* triclinic CuAu4Zn7 [P-1]: DFT-r2SCAN cell volume 180.2 Å³, number of atoms in the cell 12
* Ba2PdHg [Fm-3m]: DFT-r2SCAN cell volume 518.4 Å³, number of formula units Z 4
* orthorhombic cesium lead bromide [Cmcm]: DFT-PBEsol cell volume 744.3 Å³, number of atoms in the cell 20
* Pb4Bi2Te [R-3m]: r2SCAN+rVV10 cell volume (hexagonal axes, 21 atoms) 718.4 Å³
* InBi [Fm-3m]: r2SCAN+rVV10 cell volume (8 atoms) 240.6 Å³
* pyrochlore gadolinium titanate: DFT-HSE06 cell volume 1048 Å³, number of formula units Z 8
* GeSi5 [I-4m2]: SCAN cell volume (12 atoms) 244.9 Å³
* monoclinic potassium tetratitanate [C2/m]: DFT-r2SCAN cell volume (60 atoms) 797.5 Å³
* rock salt vanadium nitride [Fm-3m]: DFT-PBEsol cell volume 68.22 Å³, number of formula units Z 4, volume per atom 8.527 Å³
* rhombohedral InGaPAs [R3m]: DFT-PBE cell volume (hexagonal axes) 301.7 Å³, number of formula units Z 3
* phenakite-type lithium molybdate: DFT-PBE cell volume (hexagonal axes, 126 atoms) 1767 Å³
* trigonal MgLaCu2Zn2 [P-3m1]: DFT-r2SCAN cell volume 111.9 Å³, number of formula units Z 1, volume per atom 18.65 Å³
* tetragonal LaPtCuSn2 [P4/nmm]: DFT-r2SCAN cell volume (Z = 2) 221.6 Å³, volume per atom 22.16 Å³
* orthorhombic Ag2NaLiZn2Se4 [C222]: PET-OMat-S (machine-learned potential) cell volume 613.6 Å³, number of formula units Z 2
* cubic NaLiS [F-43m]: rSCAN cell volume (Z = 4) 236.0 Å³
* trigonal MgPb2SSe2 [P3m1]: PET-OMat-S (machine-learned potential) cell volume (Z = 1) 155.0 Å³
* trigonal Ge2S3 [P-31m]: DFT-r2SCAN cell volume (Z = 2) 260.5 Å³
* hexagonal Y3Mg3PdPtCu [P-6]: DFT-r2SCAN cell volume 192.0 Å³, number of formula units Z 1
* zinc-blende HfC [F-43m]: PET-OMat-S (machine-learned potential) cell volume (8 atoms) 127.6 Å³
* orthorhombic In2GaP3 [Imm2]: PET-OMat-S (machine-learned potential) cell volume (Z = 2) 293.4 Å³
* rhombohedral Na6ZnGa2 [R-3m]: DFT-PBE cell volume (hexagonal axes, 27 atoms) 730.1 Å³, volume per atom 27.04 Å³
* orthorhombic ordered Si0.125Ge0.875 [Pmm2]: PET-MAD-S 1.6 (machine-learned potential) cell volume 361.2 Å³, number of atoms in the cell 16
* trigonal Y3ScC2Se2 [P3m1]: DFT-r2SCAN cell volume 154.7 Å³, number of formula units Z 1
* K2NiF6 [Fm-3m]: DFT-r2SCAN cell volume (Z = 4) 520.0 Å³
* trigonal cobalt(II) bromide [P-3m1]: vdW-DF-cx cell volume (Z = 1) 69.33 Å³, volume per atom 23.11 Å³
* Rb2PaI4Br2 [C2/m]: r2SCAN+rVV10 cell volume 751.7 Å³, number of formula units Z 2
* Na3Bi [Fm-3m]: optB88-vdW cell volume (16 atoms) 440.7 Å³
* rhombohedral Sr3Bi2O8 [R-3m]: DFT-HSE06 cell volume (hexagonal axes) 663.6 Å³, number of formula units Z 3
* monoclinic FeSbS [P21/c]: DFT-HSE06 cell volume (Z = 4) 193.1 Å³
* trigonal ScAl3N4 [P3m1]: DFT-PBEsol cell volume 90.86 Å³, number of formula units Z 1
* orthorhombic Ac2Se3 [Pnma]: DFT-r2SCAN cell volume 626.0 Å³, number of atoms in the cell 20
* Fe3PdF12 [C2/c]: r2SCAN+U cell volume (Z = 4) 806.4 Å³